formula, symmetry, case, functional, remark, result, expt.
Fm-3m Na2Se(110) on Fm-3m LaN(100), -, -, r2SCAN+rVV10 with HSE06 band edges, -, valence offset (film less substrate) -1.70 eV; conduction offset (film less substrate) 0.608 eV, -
AcScPuO₆, "P3̄1c, #163", -, r²SCAN, -, hole mass (in the ab plane) 11 m_e; hole mass (along c) 11 m_e, -
Au₃F₈, "P2₁/c, #14", -, r2SCAN+rVV10, -, shear modulus 13 GPa; Young's modulus 34 GPa, -
PtScTaO6, P42nm, -, r²SCAN, signs depend on the cell's orientation, piezoelectric strain coefficient (d15) -4.1 pC/N; piezoelectric strain coefficient (d31) -1.7 pC/N; piezoelectric strain coefficient (d33) 1.5 pC/N, -
CaCr₂S₄, "Imma, #74", -, r²SCAN, -, bulk modulus 72 GPa, -
TlErGeBr₆, "P312, #149", -, HSE, 4f levels left out, theoretical band gap 3.95 eV, -
Li₃MnO₄, "Pmn2₁, #31", evaluated at temperature T = 300 K, r2SCAN+U, -, cubic forces at classical thermal displacements percent of harmonic 20; four phonon percent of heat carrying phonons scattering 8; tunnelling percent of conductivity 3, -
cubic BAs, F-43m, +3.6% shear strain between [110] and [001], r²SCAN, -, lowest optical phonon at the zone centre (negative if imaginary) 680.3 cm⁻¹; mean lattice thermal conductivity at 300 K 1341 W/(m K); mean lattice thermal conductivity at 300 K with a single isotope of each element 1573 W/(m K), "unstrained BAs (zincblende, F-43m): thermal conductivity = 11.4 W/(cm K)"
Cu₂FeRh₃O₇, "P1̄, #2", -, r2SCAN+U, -, volume 11.7 Å³ per atom, -
Cs₂NaSe₂, "C2/m, #12", -, r2SCAN+rVV10, -, electron mass (at 17° from c) 0.54 m_e; electron mass (along b) 1.1 m_e; electron mass (at 17° from the normal to the bc plane) 3.3 m_e, -
GeHBr₃, "P6₃, #173", -, r2SCAN+D3(BJ), -, volume 30.2 Å³ per atom, -
LaAuOTe, "Cmme, #67", -, r²SCAN, -, energy above hull 51 meV/atom; cohesive energy 5.16 eV/atom; density 8.58 g/cm³; formation energy with spin-orbit coupling -2.028 eV/atom, -
BaHf(BO₃)₂, "R3̄c, #167", Hf_{Ba}, DD-RSH-CAM, -, transition level above valence band (-1/-2) 7.34 eV; transition level below conduction band (-1/-2) 1.34 eV; transition level above valence band (-2/-3) 7.41 eV; transition level below conduction band (-2/-3) 1.27 eV; transition level above valence band (-3/-4) 7.82 eV; transition level below conduction band (-3/-4) 0.86 eV, -
Ag4ZnIn, C2/m, -, r²SCAN, -, field gradient Vzz (Zn) 2.93 ×10²¹ V/m²; field gradient's asymmetry (Zn) 0.06; quadrupole coupling size (Zn) 8.63 MHz; highest NQR line (Zn) 2.59 MHz; field gradient Vzz (In) 5.07 ×10²¹ V/m²; field gradient's asymmetry (In) 0.21, -
Ba6Ag2In, Immm, -, r²SCAN, -, nearest neighbours (Ag–Ag) 2.85 Å; nearest neighbours (Ba–Ag) 3.42 Å; nearest neighbours (Ba–In) 3.67 Å, -
Sr₂Mn₂O₅, "Pbam, #55", -, HSE, -, theoretical least direct gap 3.16 eV, -